DFT results

Crystal	Symmetry	Method	Result
ordered Cs0.5K0.5RbTe	#164	DFT-PBEsol	volume of the unit cell (6 atoms) 248.3 Å³
SnSr6O8	#225	PBEsol+D3(BJ)	volume of the unit cell 1003 Å³; number of formula units Z 4
Mn2Fe3VGe2N2	#42	SevenNet-0 (machine-learned potential)	volume of the unit cell 445.8 Å³; number of formula units Z 4
EuO	Fm-3m	BEEF-vdW	volume of the unit cell (Z = 4) 135.2 Å³
SnSSe	I41md	PET-MAD-S 1.6 (machine-learned potential)	volume of the unit cell 606.0 Å³; number of formula units Z 8
RuCs2Cl6	#225	SevenNet-l3i5 (machine-learned potential)	volume of the unit cell 1156 Å³; number of atoms in the cell 36
Nb2Sn4Hf2O13	#5	DFT-r2SCAN	volume of the unit cell (Z = 2) 607.3 Å³
K2Cr2AsS3	R-3m	DFT-r2SCAN	volume of the unit cell (hexagonal axes) 1011 Å³; number of atoms in the cell 48; volume per atom 21.07 Å³